DFT results

formula  symmetry  method  wavenumber of the lowest-lying optical phonon at the Brillouin zone centre (negative if imaginary) [cm^-1]
HfTi2AlB  P4/mmm, no. 123  HSEsol  169.1